GeSiS₄ in I4̄ / derived from HSE06, and from the study of doping limits (r2SCAN+rVV10, against HSE06's band edges) / energy difference between the n-type and p-type doping limits 3.01 eV
ZrNi₃Ge₂Si₂ in Pm / LDA / density of states within about 0.2 eV of the Fermi energy 0.394 states/eV per atom
Hg₃PI₃ in Pm / r2SCAN+rVV10 / occupation n_5d per Hg atom 9.9 / DOS-weighted average of E − E_VBM over occupied Hg 5d states -6.37 eV / occupation n_3p per P atom 4.1 / DOS-weighted average of E − E_VBM over occupied P 3p states -2.65 eV / occupation n_5p per I atom 5.5 / DOS-weighted average of E − E_VBM over occupied I 5p states -1.60 eV
sodium strontium boride (NaSrB₁₂) in Fm3̄m / r2SCAN / interband contribution to ε_2 at 3 eV 3.5 / interband contribution to ε_2 at 5 eV 6.1
C₇H₅NdO₇S in P1̄ / r2SCAN+rVV10 / electron m* at 3° relative to the c axis 4.6 m_e / effective electron mass at 25° to the [110] direction 21 m_e
LaPt2Zn3 in P6/mmm / PBEsol / computed band gap 0.00 eV
PbCuAsO₄ in P1̄, at 600 K / r2SCAN / intragranular κ_lat along the a axis (grain size 100 nm) 0.95 W/m-K / lattice thermal conductivity along the b axis within a single 100 nm grain 0.78 W/m-K / lattice thermal conductivity along the c axis within a single 100 nm grain 0.91 W/m-K
HoCu2In in Fm-3m / r2SCAN+rVV10 / bulk modulus K 103 GPa
CaCO3 in C2/c / r2SCAN / computed band gap 6.38 eV
Co-Pd-Pt-Cu compound CoPdPt₂Cu₁₀ in Pm / BLYP (remark: doubtful: it includes the strain energy of another functional's geometry) / mixing energy relative to CoPtCu₅ and PdPtCu₅ in the R3m structure 4.415 meV atom⁻¹
Cu2HgSnTe4 in I-42m, Cu on Hg's site, in the growth that favours it most / r2SCAN+rVV10 with HSE06 band edges / ΔE_f(q = 0) with the Fermi energy at the VBM 0.37 eV / ΔE_f(q = -1) with the Fermi energy at the VBM 0.39 eV
TiPdGe in Pnma / r2SCAN + spin-orbit coupling (remark: The undoped crystal's own electrons and holes change the coefficient by 10 μV/K or more up to 10²⁰ per cm³ at 300 K, up to 10²¹ at 600 K and up to 10²¹ at 900 K, and the second set's often at heavier doping and lower temperature too. Those values hang on the overlap, and on giving electrons and holes the same relaxation time. HSE06 gives these bands no gap) / Seebeck coefficient S of the undoped material at 300 K 21 μV/K / Seebeck coefficient S of the undoped material at 600 K 18 μV/K / Seebeck coefficient S of the undoped material at 900 K 15 μV/K
LaMgIn2 in P4/mmm / r2SCAN / plasma frequency 4.54 eV / root-mean-square Fermi velocity 7.73 ×10⁵ m/s / product of electrical resistivity ρ and carrier mean free path λ 19.1 ×10⁻¹⁶ Ω m² / minimum plasma frequency 4.42 eV / maximum plasma frequency 4.60 eV / ρλ product along the best axis 18.8 ×10⁻¹⁶ Ω m²
C₇H₇ClN₂O₃ in C2/c / r2SCAN+rVV10 / shortest H–O distance 0.98 angstrom / shortest C–H distance 1.08 angstrom / N–N nearest-neighbor distance 1.10 angstrom / shortest C–O distance 1.22 angstrom / shortest C–N distance 1.37 angstrom / C–C nearest-neighbor distance 1.38 angstrom
YSc₃C₂Se₂ in P3m1 / r2SCAN / interband contribution to ε_2 at 0.5 eV 0.01 / interband contribution to ε_2 at 0.75 eV 0.65 / interband contribution to ε_2 at 1 eV 5.5 / interband contribution to ε_2 at 1.25 eV 5.2 / interband contribution to ε_2 at 1.5 eV 5.9 / interband contribution to ε_2 at 2 eV 9.8
ScNb₄C₄N in P3m1 / r2SCAN with the coupling to phonons / γ (r2SCAN, with SOC correction if any) 17.47 mJ/(mol K²)
Ca-Mg-Au compound Ca₈MgAu₂ in C2/m / r2SCAN / unscreened plasma energy of the conduction electrons 2.64 eV / minimum unscreened plasma energy over polarizations 2.40 eV / lowest volume plasmon energy E_p 4.23 eV / width of the transparent region above the plasmon frequency 0.00 eV / plasmonic figure of merit −ε′/ε″ at 633 nm 1.3 / α_s (opaque sample) 28 %
yttrium platinum oxide (YPt₂O₆) in P3̄1m / r2SCAN / electric field gradient (EFG) V_zz at yttrium nuclei -4.25 ×10²¹ V/m² / Y quadrupolar asymmetry parameter η_Q 0.00 / electric field gradient (EFG) V_zz at oxygen nuclei -11.7 ×10²¹ V/m² / O quadrupolar asymmetry parameter η_Q 0.51 / magnitude of C_Q(O) 7.27 MHz / frequency of the uppermost O NQR line 2.08 MHz
CuAu2F12 in C2/c / r2SCAN / bulk-to-shear modulus ratio 2.38 / longitudinal speed of sound 3.02 km/s / transverse acoustic velocity 1.57 km/s / average sound velocity 1.76 km/s / Θ_D 223 K / minimum phonon thermal conductivity 0.63 W/m-K
La6CP2Se3 in C2/m / r2SCAN+rVV10 / electric field gradient (EFG) V_zz at carbon nuclei -0.27 ×10²¹ V/m² / C quadrupolar asymmetry parameter η_Q 0.93 / electric field gradient (EFG) V_zz at phosphorus nuclei 0.48 ×10²¹ V/m² / P quadrupolar asymmetry parameter η_Q 0.11
manganese niobium vanadium oxide (Mn₂NbV₃O₁₂) in C2/m / r2SCAN+U shifted to the HSE06 gap / computed absorption onset relative to the band gap 0.24 eV / direct absorption onset at α = 10 μm⁻¹ 3.17 eV / direct-transition absorption coefficient α(589 nm) 0.00 per μm / ideal solar conversion efficiency of a 0.5 micron thick PV cell without phonon-assisted absorption 13.3 %
film of hexagonal PtSn(101̄1) on cubic MnO(100) / r2SCAN+rVV10 / minimum distance across the interface d_min 2.12 angstrom / interfacial dipole shift 1.25 eV
Ni4GeSi3 in P21/m / r2SCAN / rms atomic displacement of nickel per Cartesian direction at 0 K 0.040 angstrom / rms atomic displacement of germanium per Cartesian direction at 0 K 0.038 angstrom / rms atomic displacement of silicon per Cartesian direction at 0 K 0.047 angstrom
potassium lead molybdenum fluoride (KPb₂MoF₈) in P2/m / r2SCAN+U / magnitude of the spin contribution to the molybdenum magnetic moment in the presence of SOC 1.77 μ_B